Calculated properties

Task: estimate the r²SCAN result for Nb6ZnC3Sb2 (Cmcm, orthorhombic).
Answer: unit cell volume 739.7 Å³ and number of atoms in the cell 48

Task: estimate the r²SCAN result for BaRuO4 (I-42m, tetragonal).
Answer: conventional cell volume (Z = 2) 221.6 Å³

Task: estimate the r2SCAN+D4 result for ThNCl (P4/nmm).
Answer: unit cell volume (6 atoms) 115.9 Å³

Q: What does r²SCAN give for MoN (P-6m2)?
A: The cell volume V is 100.2 Å³ and the number of formula units Z is 5.

Task: estimate the r²SCAN result for magnesium selenide (R3m, rhombohedral).
Answer: unit cell volume (hexagonal axes) 471.3 Å³, number of atoms in the cell 18 and volume per atom 26.18 Å³

Q: What does PET-OMAD-S (machine-learned potential) give for VHfTaC3 (P3m1)?
A: The unit cell volume (24 atoms) is 254.1 Å³.

Task: estimate the GGA-PBEsol result for MgLaNi2Si2 (P-3m1, trigonal).
Answer: conventional cell volume (6 atoms) 99.47 Å³

Task: estimate the PET-OMAD-S (machine-learned potential) result for InBPSb (Pmm2, orthorhombic).
Answer: cell volume V (Z = 1) 84.90 Å³ and volume per atom 21.22 Å³

Q: What does r²SCAN give for chalcopyrite-type zinc silicon phosphide?
A: The unit cell volume is 301.8 Å³ and the number of atoms in the cell is 16.

Q: What does r²SCAN give for ScCu9In2 (R-3m, rhombohedral)?
A: The unit-cell volume (hexagonal axes) is 506.9 Å³ and the number of formula units Z is 3.

Task: estimate the r²SCAN result for Ta3Te4S2 (C2/m).
Answer: unit cell volume (Z = 2) 479.0 Å³

Task: estimate the DFT-LDA result for TaZrN2 (P-62m, hexagonal).
Answer: unit-cell volume (12 atoms) 133.6 Å³ and volume per atom 11.13 Å³